DFT results

With rev-vdW-DF2, we obtain for InCl (space group Cmcm, orthorhombic) a unit cell volume (8 atoms) of 233.3 Å³.
Calculations on Ba3ZnS4 (space group R-3c) with SG4 yield a unit-cell volume (hexagonal axes, 48 atoms) of 1339 Å³.
With DFT-r2SCAN, we obtain for AlFe3Sc2 (space group R-3m, rhombohedral) a volume of the unit cell (hexagonal axes) of 275.6 Å³ and a number of formula units Z of 3.
Calculations on tetragonal HfO2 with PET-OMAD-S (machine-learned potential) yield a cell volume V (6 atoms) of 65.20 Å³ and a volume per atom of 10.87 Å³.
With DFT-r2SCAN, we obtain for LiC2HO2 (space group P-1, triclinic) a unit-cell volume of 116.8 Å³ and a number of formula units Z of 2.
Calculations on Ir2Co3Si10 (space group R-3m, rhombohedral) with DFT-r2SCAN yield a unit cell volume (hexagonal axes, 45 atoms) of 609.9 Å³.
Calculations on WTeO6 (space group P21/c, monoclinic) with r²SCAN+rVV10 yield a unit cell volume (16 atoms) of 193.1 Å³.
With DFT-PBEsol, we obtain for Ga16MgCa3 (space group Pm, monoclinic) a unit cell volume of 393.8 Å³ and a number of formula units Z of 1.
With DFT-r2SCAN, we obtain for VSc3Mg2S8 (space group R-3m, rhombohedral) a unit cell volume (hexagonal axes, Z = 3) of 883.7 Å³.
With DFT-r2SCAN, we obtain for PrNaO2 (space group I41/amd, tetragonal) a volume of the conventional unit cell (Z = 4) of 253.6 Å³.
With DFT-r2SCAN, we obtain for Zn2PtSr (space group Pnma, orthorhombic) a unit cell volume of 326.6 Å³ and a number of atoms in the cell of 16.
With PET-MAD-S 1.6 (machine-learned potential), we obtain for RhLuNaSb (space group F-43m, cubic) a unit-cell volume (16 atoms) of 305.5 Å³ and a volume per atom of 19.09 Å³.
Calculations on Bi3Se4 (space group R-3m, rhombohedral) with PBE+D3(BJ) yield a volume of the conventional unit cell (hexagonal axes, 21 atoms) of 594.7 Å³.
With DFT-PBEsol, we obtain for MgB2H8 (space group P42nm) a volume of the conventional unit cell of 183.3 Å³ and a number of atoms in the cell of 22.
With r²SCAN+rVV10, we obtain for Mo3W3Cs2Te6 (space group P-6, hexagonal) a unit-cell volume of 409.6 Å³ and a number of formula units Z of 1.
With DFT-r2SCAN, we obtain for Pd2AcGe2 (space group C2/c, monoclinic) a conventional cell volume of 426.8 Å³ and a number of atoms in the cell of 20.
With DFT-r2SCAN, we obtain for MnNb3Sb2 (space group P21/m, monoclinic) a volume of the conventional unit cell of 235.2 Å³ and a number of formula units Z of 2.
With DFT-r2SCAN, we obtain for Cr2EuKO8 (space group C2/m, monoclinic) a cell volume V of 419.8 Å³, a number of formula units Z of 2 and a volume per atom of 17.49 Å³.
With r²SCAN+rVV10, we obtain for CrFeTe5 (space group Cmcm, orthorhombic) a cell volume (28 atoms) of 790.7 Å³.
With PET-OMAD-S+D3(BJ) (machine-learned potential), we obtain for PbMgO2 (space group P4/nmm, tetragonal) a unit cell volume of 110.6 Å³ and a number of atoms in the cell of 8.
Calculations on Ru2MoNi (space group P2/m) with WC yield a unit cell volume of 53.78 Å³ and a number of atoms in the cell of 4.
Calculations on PtPdSe3S (space group P1) with rev-vdW-DF2 (remark: doubtful: it relaxed to a cell whose proportions differ from the given one's by over 8%) yield a unit cell volume (12 atoms) of 260.6 Å³.
With DFT-r2SCAN, we obtain for fluorite-type BaF2 a unit-cell volume (12 atoms) of 238.2 Å³.
Calculations on TaPd6Zn (space group P4/mmm) with DFT-PBEsol yield a cell volume V (8 atoms) of 116.7 Å³.